DFT results

CuTh2 in I4/mcm, no. 140
functional: PET-MAD-S 1.6 (machine-learned potential)
volume of the conventional unit cell (Z = 4): 307.7 Å³

CuAgCl2 in P-4m2
functional: GFN1-xTB (tight binding)
remark: doubtful: it relaxed to a cell whose proportions differ from the given one's by over 8%
volume of the conventional unit cell: 95.28 Å³
number of formula units Z: 1

Ba2SrAs4 in Fdd2
functional: r²SCAN+rVV10
volume of the conventional unit cell: 1757 Å³
number of atoms in the cell: 56

In4Au8Zr5Hf3 in Amm2, no. 38
functional: DFT (PBEsol)
volume of the conventional unit cell: 788.5 Å³
number of formula units Z: 2

CdLaSi2 in P-3m1, no. 164
functional: optPBE-vdW
volume of the conventional unit cell (8 atoms): 190.2 Å³

MgSc2Ba in Fm-3m, no. 225
functional: DFT (r2SCAN)
volume of the conventional unit cell (Z = 4): 469.2 Å³

Ba4IrO7 in P-1
functional: DFT (r2SCAN)
volume of the conventional unit cell (24 atoms): 436.3 Å³

NiRuSrSi2 in I-4m2, no. 119
functional: PET-OMat-S (machine-learned potential)
volume of the conventional unit cell: 175.5 Å³
number of formula units Z: 2

Rb2CdPbTe4 in P42/mcm
functional: PET-OMat-S (machine-learned potential)
volume of the conventional unit cell (Z = 2): 604.5 Å³

Ga2Gd in P6/mmm, no. 191
functional: DFT (PBEsol)
volume of the conventional unit cell: 61.84 Å³
number of atoms in the cell: 3

SbRuO3 in R3c, no. 161
functional: CHGNet 0.3.0 (machine-learned potential)
remark: doubtful: it relaxed to a cell whose proportions differ from the given one's by over 8%
volume of the conventional unit cell (hexagonal axes): 373.8 Å³
number of formula units Z: 6

Cd4As2Br3 in Pa-3, no. 205
functional: OFR2
volume of the conventional unit cell: 1999 Å³
number of formula units Z: 8
volume per atom: 27.77 Å³

orthorhombic perovskite strontium metaplumbate
functional: SCAN
volume of the conventional unit cell: 294.4 Å³
number of atoms in the cell: 20
volume per atom: 14.72 Å³

Pt3Pd6Tl2Cd in C2/m
functional: DFT (PBEsol)
volume of the conventional unit cell (24 atoms): 384.4 Å³

VGeO4 in Cmmm, no. 65
functional: DFT (PBEsol)
volume of the conventional unit cell (12 atoms): 114.7 Å³

omega-titanium
functional: DFT (PBEsol)
volume of the conventional unit cell: 49.41 Å³
number of atoms in the cell: 3

Al2RuNbTi in I4mm, no. 107
functional: DFT (r2SCAN)
volume of the conventional unit cell (10 atoms): 154.6 Å³

K2TaSe2 in P63/mmc
functional: r²SCAN+rVV10
volume of the conventional unit cell: 276.0 Å³
number of atoms in the cell: 10
volume per atom: 27.60 Å³

Ge2ZrSnO6 in P4/mmm, no. 123
functional: WC
volume of the conventional unit cell: 134.8 Å³
number of formula units Z: 1
volume per atom: 13.48 Å³

MnNi4O5 in P6_3/mmc, no. 194
functional: r²SCAN+U
volume of the conventional unit cell (20 atoms): 189.8 Å³
volume per atom: 9.490 Å³

Al5Pt in I4/mcm, no. 140
functional: DFT (r2SCAN)
volume of the conventional unit cell: 403.2 Å³
number of atoms in the cell: 24

ordered Rb0.5K0.5AlBr4 in R-3, no. 148
functional: r²SCAN+rVV10
volume of the conventional unit cell (hexagonal axes, 36 atoms): 1223 Å³

Pb3Pd2 in P6_3/mmc, no. 194
functional: MS0
volume of the conventional unit cell: 234.4 Å³
number of formula units Z: 2
volume per atom: 23.44 Å³

WRu2In in Fm-3m
functional: PET-MAD-S 1.6 (machine-learned potential)
volume of the conventional unit cell: 248.7 Å³
number of atoms in the cell: 16